{"compound": "CaNiCu2", "space_group": "R-3m", "method": "DFT-r2SCAN", "Im ε_inter at ħω = 3 eV": 7.6, "Im ε_inter at ħω = 5 eV": 3.7}
{"compound": "Ca2Cu2Ag", "space_group": "C2/c", "method": "DFT-r2SCAN", "Im ε_inter at ħω = 3 eV": 4.9, "Im ε_inter at ħω = 5 eV": 3.4}
{"compound": "Ca2ZnGa", "space_group": "P4/mmm", "method": "DFT-r2SCAN", "Im ε_inter at ħω = 0.5 eV": 155, "Im ε_inter at ħω = 0.75 eV": 37, "Im ε_inter at ħω = 1 eV": 14, "Im ε_inter at ħω = 1.25 eV": 9.8, "Im ε_inter at ħω = 1.5 eV": 11, "Im ε_inter at ħω = 2 eV": 11}
{"compound": "SrCuAu4Al2", "space_group": "R-3m", "method": "DFT-r2SCAN", "Im ε_inter at ħω = 0.5 eV": 66, "Im ε_inter at ħω = 0.75 eV": 35, "Im ε_inter at ħω = 1 eV": 27, "Im ε_inter at ħω = 1.25 eV": 33, "Im ε_inter at ħω = 1.5 eV": 26, "Im ε_inter at ħω = 2 eV": 18}
{"compound": "LaHfNbN3", "space_group": "P21/m", "method": "DFT-r2SCAN", "Im ε_inter at ħω = 3 eV": 9.9, "Im ε_inter at ħω = 5 eV": 5.8}
{"compound": "SnBiSb2", "space_group": "R-3m", "method": "r2SCAN+rVV10", "Im ε_inter at ħω = 0.5 eV": 190, "Im ε_inter at ħω = 0.75 eV": 127, "Im ε_inter at ħω = 1 eV": 76, "Im ε_inter at ħω = 1.25 eV": 55, "Im ε_inter at ħω = 1.5 eV": 35, "Im ε_inter at ħω = 2 eV": 12}
{"compound": "PtCuZn", "space_group": "Imm2", "method": "DFT-r2SCAN", "Im ε_inter at ħω = 0.5 eV": 20, "Im ε_inter at ħω = 0.75 eV": 19, "Im ε_inter at ħω = 1 eV": 22, "Im ε_inter at ħω = 1.25 eV": 18, "Im ε_inter at ħω = 1.5 eV": 17, "Im ε_inter at ħω = 2 eV": 16}
{"compound": "Nb4AuB2S", "space_group": "P-6m2", "method": "DFT-r2SCAN", "Im ε_inter at ħω = 0.5 eV": 39, "Im ε_inter at ħω = 0.75 eV": 37, "Im ε_inter at ħω = 1 eV": 32, "Im ε_inter at ħω = 1.25 eV": 31, "Im ε_inter at ħω = 1.5 eV": 37, "Im ε_inter at ħω = 2 eV": 14}
{"compound": "Pt2HfSn", "space_group": "Cmcm", "method": "DFT-r2SCAN", "Im ε_inter at ħω = 0.5 eV": 41, "Im ε_inter at ħω = 0.75 eV": 21, "Im ε_inter at ħω = 1 eV": 23, "Im ε_inter at ħω = 1.25 eV": 27, "Im ε_inter at ħω = 1.5 eV": 24, "Im ε_inter at ħω = 2 eV": 21}
{"compound": "Y2Rh5As2", "space_group": "P4/mmm", "method": "DFT-r2SCAN", "Im ε_inter at ħω = 3 eV": 11, "Im ε_inter at ħω = 5 eV": 7.5}
{"compound": "Mn3Ga", "space_group": "Fm-3m", "method": "DFT-r2SCAN", "Im ε_inter at ħω = 0.5 eV": 22, "Im ε_inter at ħω = 0.75 eV": 19, "Im ε_inter at ħω = 1 eV": 17, "Im ε_inter at ħω = 1.25 eV": 23, "Im ε_inter at ħω = 1.5 eV": 16, "Im ε_inter at ħω = 2 eV": 10}
{"compound": "Zr6NbAu", "space_group": "I4/mmm", "method": "DFT-r2SCAN", "Im ε_inter at ħω = 3 eV": 15, "Im ε_inter at ħω = 5 eV": 7.9}
{"compound": "Ba2AuSe", "space_group": "Cmcm", "method": "r2SCAN+rVV10", "Im ε_inter at ħω = 3 eV": 5.1, "Im ε_inter at ħω = 5 eV": 5.0}
{"compound": "Y4C2BiS", "space_group": "P-6m2", "method": "DFT-r2SCAN", "Im ε_inter at ħω = 3 eV": 6.5, "Im ε_inter at ħω = 5 eV": 8.0}
{"compound": "CaIrAs", "space_group": "P2_13", "method": "DFT-r2SCAN", "Im ε_inter at ħω = 3 eV": 12, "Im ε_inter at ħω = 5 eV": 4.8}
{"compound": "Y2MgPt4Ga3", "space_group": "P-4m2", "method": "DFT-r2SCAN", "Im ε_inter at ħω = 0.5 eV": 87, "Im ε_inter at ħω = 0.75 eV": 67, "Im ε_inter at ħω = 1 eV": 33, "Im ε_inter at ħω = 1.25 eV": 24, "Im ε_inter at ħω = 1.5 eV": 17, "Im ε_inter at ħω = 2 eV": 10}
{"compound": "Th2Co2Au", "space_group": "Cmmm", "method": "DFT-r2SCAN", "Im ε_inter at ħω = 3 eV": 16, "Im ε_inter at ħω = 5 eV": 10}
{"compound": "Ta5Al", "space_group": "Cmmm", "method": "DFT-r2SCAN", "Im ε_inter at ħω = 0.5 eV": 98, "Im ε_inter at ħω = 0.75 eV": 58, "Im ε_inter at ħω = 1 eV": 41, "Im ε_inter at ħω = 1.25 eV": 29, "Im ε_inter at ħω = 1.5 eV": 25, "Im ε_inter at ħω = 2 eV": 26}
{"compound": "V3Mn2Al3", "space_group": "Immm", "method": "DFT-r2SCAN", "Im ε_inter at ħω = 3 eV": 18, "Im ε_inter at ħω = 5 eV": 9.3}
{"compound": "La6Ir2AsSe3", "space_group": "C2/m", "method": "r2SCAN+rVV10", "Im ε_inter at ħω = 0.5 eV": 33, "Im ε_inter at ħω = 0.75 eV": 25, "Im ε_inter at ħω = 1 eV": 10, "Im ε_inter at ħω = 1.25 eV": 4.9, "Im ε_inter at ħω = 1.5 eV": 3.6, "Im ε_inter at ħω = 2 eV": 3.4}
{"compound": "Yb2Pd2In", "space_group": "P4/mbm", "method": "DFT-r2SCAN", "Im ε_inter at ħω = 3 eV": 7.6, "Im ε_inter at ħω = 5 eV": 4.7}
{"compound": "ScTaFe2", "space_group": "Fm-3m", "method": "DFT-r2SCAN", "Im ε_inter at ħω = 0.5 eV": 56, "Im ε_inter at ħω = 0.75 eV": 36, "Im ε_inter at ħω = 1 eV": 35, "Im ε_inter at ħω = 1.25 eV": 29, "Im ε_inter at ħω = 1.5 eV": 26, "Im ε_inter at ħω = 2 eV": 24}
{"compound": "HfIrPtZn", "space_group": "I-4m2", "method": "DFT-r2SCAN", "Im ε_inter at ħω = 0.5 eV": 16, "Im ε_inter at ħω = 0.75 eV": 10, "Im ε_inter at ħω = 1 eV": 11, "Im ε_inter at ħω = 1.25 eV": 11, "Im ε_inter at ħω = 1.5 eV": 16, "Im ε_inter at ħω = 2 eV": 19}
{"compound": "W2MoAl", "space_group": "P4_2/mmc", "method": "DFT-r2SCAN", "Im ε_inter at ħω = 3 eV": 23, "Im ε_inter at ħω = 5 eV": 17}